Computed values

alpha-PbO2 (No. 60); G0W0@HSE06 with spin-orbit coupling; E_inv (G0W0, negative for inverted bands): 0.38 eV; energy margin of the topological classification (G0W0): 0.38 eV; lasting inversion energy from one-shot GW: 0.38 eV